Simulation summary

* Zr3NiAs2 [Pnma]: G₀W₀@r2SCAN hot-electron lifetime at 2 eV (G0W0) 6.8 fs, electron inelastic mean free path λ at 2 eV in the G0W0 approximation 1.7 nm, electron inelastic mean free path λ at 5 eV in the G0W0 approximation 0.4 nm, G0W0 quasiparticle lifetime of holes 2 eV below the Fermi level 5.7 fs, hole λ_inel (2 eV, G₀W₀) 0.6 nm